| formula | space group | functional | volume of the unit cell (20 atoms) [Å³] | volume per atom [Å³] |
|---|---|---|---|---|
| zinc zirconate (ZnZrO3) | Pnma, no. 62 | PBEsol | 226.8 | 11.34 |